When ScZr2Zn (Immm) is calculated with DFT-r2SCAN, the perceptual lightness L* is 80, the CIELAB a* is 0.00, the CIELAB b* (+ yellow, − blue) is -1 and the CIELAB chroma is 1. We ran DFT-r2SCAN on Sr2Zn12Al5 (No. 166) and found that its perceptual lightness L* is 89, its CIELAB a* is -1, its CIELAB b* (+ yellow, − blue) is 0.00 and its CIELAB chroma is 1. When ScPtIn4 (No. 63) is calculated with DFT-r2SCAN, the perceptual lightness L* is 84, the CIELAB a* is 0.00, the CIELAB b* (+ yellow, − blue) is 0.00 and the CIELAB chroma is 0.00. When MgZr2Pt2 (No. 127) is calculated with DFT-r2SCAN, the perceptual lightness L* is 78, the CIELAB a* is 1, the CIELAB b* (+ yellow, − blue) is 4 and the CIELAB chroma is 5. When Ir2ZnB (No. 63) is calculated with DFT-r2SCAN, the perceptual lightness L* is 75, the CIELAB a* is -4, the CIELAB b* (+ yellow, − blue) is 2 and the CIELAB chroma is 4. When CaYCuAs2 (No. 186) is calculated with DFT-r2SCAN, the perceptual lightness L* is 77, the CIELAB a* is -4, the CIELAB b* (+ yellow, − blue) is 15 and the CIELAB chroma is 16. When LaScAgAl (No. 216) is calculated with DFT-r2SCAN, the perceptual lightness L* is 72, the CIELAB a* is 5, the CIELAB b* (+ yellow, − blue) is -6 and the CIELAB chroma is 8. When SrScPd (No. 129) is calculated with DFT-r2SCAN, the perceptual lightness L* is 78, the CIELAB a* is 3, the CIELAB b* (+ yellow, − blue) is 16 and the CIELAB chroma is 16. When Fe2Rh (No. 63) is calculated with DFT-r2SCAN, the perceptual lightness L* is 79, the CIELAB a* is 0.00, the CIELAB b* (+ yellow, − blue) is 0.00 and the CIELAB chroma is 0.00. When TiPd15Sn4 (No. 123) is calculated with DFT-r2SCAN, the perceptual lightness L* is 85, the CIELAB a* is -1, the CIELAB b* (+ yellow, − blue) is 4 and the CIELAB chroma is 5. We ran DFT-r2SCAN on Ca3Pd4Al4 (No. 71) and found that its perceptual lightness L* is 81, its CIELAB a* is -1, its CIELAB b* (+ yellow, − blue) is 11 and its CIELAB chroma is 11. When Y5SeS5 (No. 12) is calculated with DFT-r2SCAN, the perceptual lightness L* is 45, the CIELAB a* is 42, the CIELAB b* (+ yellow, − blue) is 25 and the CIELAB chroma is 49.